First-principles data

Rb2CuTaSe4 (space group Fddd) was studied in the Bethe-Salpeter equation (on r2SCAN's bands), where its BSE binding energy of the lowest singlet exciton equals 0.651 eV, its energy offset ΔE of the lowest optically bright exciton from the lowest singlet state equals 92 meV, its offset above S_1 of the lowest singlet exciton that is not optically dark equals 0.000 meV, its total oscillator strength density of the lowest-lying bright exciton equals 0.20 per nm³, its oscillator strength of the first bright exciton along its strongest polarization direction equals 0.6 per nm³ and its exciton singlet–triplet splitting equals 204.2 meV.

Within r2SCAN, RbAgO (space group I4/mmm) is found to have a crystal density of 4.75 g/cm³ and a cohesive energy of 3.01 eV/atom.

CeIrPt2Si2 (space group Cmmm) was studied in PBE, where its formation energy from the elements equals -0.84 eV/atom.

LiO3Br (space group R3m) was studied in PBE+D3(BJ), where its hole effective mass (harmonic mean over directions) equals 1.104 m0.

Within r2SCAN+D3(BJ), GaAl2P3 (space group I-4m2) (+1.6% uniaxial strain along [001]) is found to have a hole effective mass (harmonic mean over directions) of 0.327 m0, an energy difference ΔE with respect to the unstrained lattice of 1.545 meV/atom and a uniaxial stress (tension positive) of 1.572 GPa.

CaZn2P2 (space group P-3m1) (-1.5% biaxial strain in the (11-20) plane) was studied in PBEsol, where its hole effective mass (harmonic mean over directions) equals 0.221 m0, its energy difference ΔE with respect to the unstrained lattice equals 4.611 meV/atom and its mean in-plane normal stress in the tension-positive convention equals -2.560 GPa.

Within r2SCAN+rVV10, Re2Cu8Al5 (space group P-3m1) is found to have a net spin moment of 0.00 μB per atom.

Within PBE, ScAu2 (space group I4/mmm) is found to have a net spin moment of 0.00 μB per atom.

Within r2SCAN, Zn4Ni3Co2Se9 (space group C2) is found to have a net spin moment of 0.00 μB per atom.

InAs:Zn (47% GaAs, [Zn] = 10^18.6 cm⁻³, growth temperature 700 °C, anion share 0.3) was studied in VASP (PBEsol with hybrid band edges), where its common logarithm of the number of holes per cubic centimeter equals 18.60, its acceptor depth equals 0.0190 eV, its common logarithm of the compensating charge per cubic centimetre equals 15.37, its log₁₀(solubility/cm⁻³) equals 19.71 and its supersaturation in energy terms equals -0.354 eV.

Within PBEsol with the coupling to phonons, Ra4AuHg2Tl (space group R-3m) is found to have a γ of 18.49 mJ/(mol K²).

Fe2AlS4 (space group Fd-3m) was studied in r2SCAN, where its crystal density equals 3.48 g/cm³, its decomposition energy (negative if stable) equals 64 meV/atom, its cohesive energy equals 4.27 eV/atom and its electronic density of states at the Fermi level N(E_F) equals 0.66 per eV per atom.

Within r2SCAN, Na2Ni3O6 (space group C2/m) (remark: the magnetic order is undecided) is found to have a net spin moment of 0.18 μB per atom.

Within PBEsol, B4 ZnO is found to have a cell parameter a of 3.238 Å, a unit-cell parameter c of 5.225 Å, a crystal density of 5.698 g/cm³ and an average nearest-neighbor distance ⟨d_NN⟩ of 1.973 Å. When it is measured, a = 3.249, c = 5.206 Å and the density is 5.606 g/cm³ (zincite).

Within r2SCAN, Pd2AuSbSn (space group P3m1) is found to have a volume per atom of 19.8 A^3/atom.

CuHg2AlTe4 (space group I-42m) was studied in HSE06, where its theoretical lowest direct bandgap equals 0.98 eV.

KNaCu4S4 (space group P2/m) was studied in rev-vdW-DF2, where its net spin moment equals 0.00 μB per atom.

LiPaN2 (space group I41/amd) was studied in r2SCAN, of the electrons alone, at long wavelengths, where its refr. index equals 2.741 and its linear birefringence equals 0.042.

CaCd2P2 (space group P-3m1) was studied in PET-OMat-S (machine-learned potential), where its formation energy from the elements equals -0.58 eV/atom.

Within AM05, NaNCO (space group R3m) (-2% biaxial strain in the (11-20) plane) is found to have an energy difference ΔE with respect to the unstrained lattice of 2.789 meV/atom and a mean in-plane normal stress in the tension-positive convention of -1.315 GPa.

Within HSE06, Sr2ThP2 (space group P-3m1) is found to have a theoretical E_g of 0.00 eV.

K2AgSbS4 (space group Fddd) was studied in r2SCAN+rVV10, where its theoretical E_g^dir equals 2.147 eV.

Within r2SCAN, CoF3 (space group R-3c) is found to have a crystal density of 4.00 g/cm³, a decomposition energy (negative if stable) of -138 meV/atom and a cohesive energy of 4.00 eV/atom. Experiment gives CoF3 (R-3c) a density of 3.88 g/cm³ (hexagonal) and a cohesive energy of 3.77 eV per atom (heats of formation).

TlNbOI4 (space group C2) was studied in r2SCAN+rVV10, where its crystal density equals 6.03 g/cm³, its decomposition energy (negative if stable) equals -8 meV/atom and its cohesive energy equals 3.62 eV/atom.

Within r2SCAN, Th2N2BrF (space group R3m) is found to have a net spin moment of 0.00 μB per atom.

B2 GaRu was studied in r2SCAN, where its density of states within about 0.2 eV of the Fermi energy equals 0.855 states/eV per atom and its ⟨v_F⟩ equals 4.966 10⁵ m/s.

Within r2SCAN+U, Ba8Co8O23 (space group P1) is found to have a crystal density of 6.01 g/cm³.

Cs2RbAgF6 (space group Fm-3m) was studied in r2SCANh, where its volume per atom equals 20.6 A^3/atom.

Within r2SCAN, Na2Ca3AuSb3 (space group Amm2) is found to have an electron effective mass m* of 0.23 m0.

Within a learned potential, which relaxed it where DFT didn't, FeSi (space group Pm-3m) is found to have a relaxed volume (MLIP only) of 10.31 A^3/atom, a ML-potential formation energy at its own relaxed geometry of -0.363 eV/atom and an energy relative to competing phases after MLIP-only relaxation of 27 meV/atom.

Within LDA, Ca3Rh4Ge4 (space group I-43m) is found to have a formation energy from the elements of -0.81 eV/atom.

Ba2TiTaO6 (space group Fm-3m) (double counting: following, kelvin: 600) was studied in PBEsol+DMFT at 600 K, paramagnetic, where its band gap of the paramagnetic state from DMFT equals 0.0 eV, its DMFT mass enhancement 1/Z equals 1.9, its Sommerfeld constant per formula unit calculated within DMFT equals 14.0 mJ/(mol K²), its DMFT long-time local moment along one axis in the paramagnetic state, maximum over sites equals 0.5 μB and its largest unscreened (instantaneous) local moment along one axis within DMFT equals 1.31 μB.